Calculated properties

[DFT-PBEsol] WMoRh2 [P4/mmm]: second-order elastic constant C13 = 204.8 GPa, second-order elastic constant C33 = 518.0 GPa, second-order elastic constant C44 = 206.4 GPa, isotropically averaged Drude plasma energy = 7.247 eV, ħω_p,ab = 7.526 eV, unscreened plasma frequency along c = 6.652 eV
[r²SCAN+rVV10 shifted to the HSE06 gap] ReK2Br4F2 [C2/m, No. 12]: refractive index at 589 nm nearly parallel to a* = 1.71, index of refraction at 589 nm for light polarized 20° from the c-axis = 1.98, index of refraction at 589 nm along a principal axis tilted 18° from b = 1.98
[HISS] ZnZrSc2 (110) surface [P4/mmm, No. 123], thickness t = 4.5 Å: computed bandgap = 0.00 eV
[DFT-r2SCAN] Ga2MnBaGe [P4/mmm, No. 123]: average Bader volume per Ba atom = 26.1 Å³, average Bader volume per Mn atom = 13.6 Å³, average Bader volume per Ga atom = 22.5 Å³, average Bader volume per Ge atom = 25.8 Å³
[DFT-r2SCAN] Ga2PdFe [P4/mmm, No. 123]: plasma energy = 4.21 eV, Fermi-surface rms average of v_F = 5.40 ×10⁵ m/s, λ × ρ_0 = 15.7 ×10⁻¹⁶ Ω m², plasma frequency along the direction where it is lowest = 2.77 eV, maximum plasma frequency = 4.77 eV, ρ_0λ along the best axis = 12.4 ×10⁻¹⁶ Ω m²
[PBEsol+SOC] WTa3 [P4/mmm, No. 123]: plasma frequency along the a axis = 7.9 eV, plasma energy along the c axis = 8.3 eV
[DFT-r2SCAN] zinc metastannate (ZnSnO3) [R-3c, No. 167] (remark: has imaginary modes; without LO-TO splitting): highest optical phonon frequency at Γ = 703 1/cm
[HSE12s] hexagonal palladium silicide, Re(Si) (site 2 of 2), 11.1% Re substitution: DOS near E_F (about ±0.4 eV) = 0.235 states/eV per atom
[r²SCAN+rVV10] TiS2 [C2/m]: computed bandgap = 0.34 eV; vs lab value: TiS2 (C6 (CdI2 type), P-3m1): optical gap = 0.7 eV (298 K, near-stoichiometric, slightly Ti-rich)
[DFT-PBEsol] NaBeAs [P63/mmc] (remark: without LO-TO splitting): highest optical phonon frequency at Γ = 584 1/cm
[r²SCAN+rVV10] PaBaRb2Se4 [P2/m, No. 10]: m_e* (DOS) = 8.2 m0, effective density of states for electrons at T = 300 K = 5.8e+20 cm⁻³, energy difference from the first conduction band to the next with the same spin = 0.03 eV, density-of-states mass m_d* for holes = 24 m0, effective valence band density of states (300 K) = 2.9e+21 cm⁻³, spacing between the uppermost valence band and the next one of like spin = 1.37 eV
[r²SCAN+rVV10] Tl2Ac2HfS6 [C2/m]: V/N = 30.1 Å³/atom
[DFT-r2SCAN] monocalcium aluminate (CaAl2O4) [P63, No. 173], 600 K: 50% thermal conductivity accumulation frequency = 76 1/cm, 90% thermal conductivity accumulation frequency = 426 1/cm
[DFT-r2SCAN] silver phosphate (Ag3PO4) [C2/c, No. 15]: wavenumber of the highest-lying longitudinal polar phonon = 1028 1/cm
[DFT-r2SCAN] CuSrN [C2/c, No. 15]: splitting of the top two valence bands = 0.00 eV
[DFT-r2SCAN] Ir2La [Fd-3m, No. 227]: N(E_F) with SOC = 0.56 per eV per atom, SOC-corrected cohesive energy = 6.32 eV/atom